r2SCAN+rVV10 gives AgGaCl5 (space group C2/m) a conventional cell volume of 741.2 Å³ and a number of formula units Z of 4.
HSE06+D3 predicts that Bi2Se3S (space group Cm) has a conventional cell volume of 648.1 Å³, a number of formula units Z of 4 and a volume per atom of 27.00 Å³.
PBE predicts that CdHg5S6 (space group P31m) has a volume of the unit cell (12 atoms) of 321.2 Å³ and a volume per atom of 26.76 Å³.
r²SCAN predicts that TiBaP2O8 (space group P-3) has a cell volume (Z = 1) of 161.6 Å³.
LDA gives Cs2MgAsI (space group Cc) a volume of the unit cell of 796.7 Å³ and a number of formula units Z of 4.
PBE+D3(BJ) gives zirconium titanium telluride (ZrTiTe4) (space group Cmc2_1) a conventional cell volume of 627.3 Å³, a number of formula units Z of 4 and a volume per atom of 26.14 Å³.
PBEsol predicts that Hf3CN2 (space group C2/m) has a volume of the conventional unit cell of 279.0 Å³, a number of formula units Z of 4 and a volume per atom of 11.62 Å³.
r2SCAN+rVV10 predicts that SnWSSe3 (space group Pmn2_1) has a cell volume of 277.9 Å³ and a number of formula units Z of 2.
r²SCAN predicts that ruthenium iridium arsenide (RuIr8As23) (space group Pm) has a unit cell volume (Z = 1) of 617.6 Å³.
vdW-DF3-opt1 gives zinc tin phosphide (ZnSnP2) (space group P-4m2) a unit cell volume (4 atoms) of 89.60 Å³.
PBE+D3(BJ) gives VSnS2Se2 (space group P-6m2) a unit-cell volume (Z = 1) of 118.9 Å³.
PET-OMAD-S (machine-learned potential) predicts that GeTiO3 (space group P4mm) has a unit cell volume of 62.33 Å³ and a number of formula units Z of 1.
rev-vdW-DF2 predicts that cobalt platinum nickel silicide (CoPt2NiSi2) (space group R3m) has a volume of the conventional unit cell (hexagonal axes, Z = 3) of 249.4 Å³ and a volume per atom of 13.85 Å³.
r2SCAN+rVV10 gives Cs2K8U5O20 (space group I4/mmm) a volume of the conventional unit cell of 1264 Å³ and a number of atoms in the cell of 70.
r²SCAN predicts that SrMnCmO4 (space group I4mm) has a volume of the unit cell (14 atoms) of 182.4 Å³ and a volume per atom of 13.03 Å³.
PBEsol gives fcc copper a conventional cell volume (4 atoms) of 45.21 Å³.
PBE+D3(BJ) gives Bi4Sb4Se6Te5S (space group Pm) a cell volume V of 584.1 Å³ and a number of atoms in the cell of 20.
PBE gives silver copper oxide (AgCuO2) (space group C2/m) a unit cell volume (8 atoms) of 106.9 Å³.
r²SCAN predicts that the Zr-Ti-Pd compound ZrTi2Pd (space group P4/mmm) has a cell volume V (4 atoms) of 70.80 Å³ and a volume per atom of 17.70 Å³.
r²SCAN gives ThHfSi2O8 (space group I-4m2) a cell volume of 289.6 Å³ and a number of atoms in the cell of 24.
vdW-DF-C09 predicts that Bi2Si2O7 (space group C2/m) has a conventional cell volume (22 atoms) of 306.5 Å³.
PBEsol gives indium gallium aluminum oxide (In2GaAlO6) (space group R3) a conventional cell volume (hexagonal axes, 30 atoms) of 319.4 Å³ and a volume per atom of 10.65 Å³.
HISS predicts that BaMgSi3 (space group I-4m2) has a cell volume of 221.5 Å³ and a number of atoms in the cell of 10.
PBEsol gives the Hf-Co-Cu compound Hf4Co2Cu (space group R-3m) a unit cell volume (hexagonal axes) of 358.1 Å³ and a number of formula units Z of 3.
r2SCAN+rVV10 gives Cs2HgSiTe4 (space group C2) a conventional cell volume (Z = 2) of 642.9 Å³.
revTPSS gives CdO (space group F-43m) a volume of the unit cell of 133.8 Å³ and a number of atoms in the cell of 8.
r²SCAN gives strontium copper arsenide (SrCu2As2) (space group I4/mmm) a volume of the unit cell of 189.8 Å³ and a number of atoms in the cell of 10.
HSE06+D3 gives ZrS2Br2 (space group C2/m) a cell volume (20 atoms) of 544.4 Å³.
r2SCAN+rVV10 predicts that the Cs-Zr-In-Bi compound CsZr3InBi4 (space group P6/mmm) has a volume of the unit cell (9 atoms) of 302.8 Å³ and a volume per atom of 33.64 Å³.
r²SCAN predicts that Dy2PdGeO6 (space group C2/c) has a volume of the conventional unit cell of 1030 Å³ and a number of atoms in the cell of 80.
r2SCAN+D3(BJ) predicts that Sb2OSeS (space group P1) (remark: doubtful: the cells may differ in a second way, such as a distortion that only some of them made, so their differences needn't come from the stated change) has a unit cell volume of 229.7 Å³ and a number of formula units Z of 2.
HSE06 gives LiInSe2 (space group R-3m) a cell volume (hexagonal axes) of 258.4 Å³ and a number of atoms in the cell of 12.